First-principles data

[r²SCAN] hexagonal Y-Ni-Pd-Tl compound Y3NiPd2Tl3 in P-6: net moment = 0.00 μB/formula unit
[r²SCAN] monoclinic Cs4V2S5 (cesium vanadium sulfide) in Cm (remark: another spin order may be lower): total spin moment = 4.00 μB per formula unit
[PBEsol] tetragonal Nd2CuO4 (neodymium copper oxide) in I4/mmm (remark: other calculations of this phase find no net moment): net moment = 5.67 μB/formula unit
[PW91] tetragonal TiVO4 (titanium vanadium oxide) in I-4m2: magnetic moment = 0.94 μB/formula unit
[r²SCAN] monoclinic Ni3Pd2PtMnFe in Pm (remark: another spin order may be lower): net magnetic moment = 10.26 μB per formula unit
[r²SCAN] tetragonal Li6RuN4 (lithium ruthenium nitride) in P4_2/nmc: total spin moment = 0.00 μB/formula unit
[rVV10] Ta2MoVS8 in Pmm2 (remark: another spin order may be lower): magnetic moment = 1.77 μB/formula unit
[r2SCAN+rVV10] monoclinic K2SeI6 in P2_1/c: total magnetic moment = 0.00 μB per formula unit
[r²SCAN] orthorhombic Fe5Zn2B2 (iron zinc boride) in Cmce: net moment = 10.95 μB/formula unit
[r2SCAN+rVV10] rhombohedral Sr-Pd-Zn compound Sr2PdZn in R3m: magnetic moment = 0.00 μB/formula unit
[r²SCAN] tetragonal Cu2InGaS4 (copper indium gallium sulfide) in I-42m: net moment per formula unit = 0.00 μB
[r²SCAN] orthorhombic Y-Ni-Al compound YNiAl3 in Pnma: total magnetic moment per formula unit = 0.00 μ_B